Simulation summary

r²SCAN+rVV10 run on Cs3W5S10F3 [P-1], anion: F finished: reaction energy for hydrolysis to HF = -0.25 eV per H₂O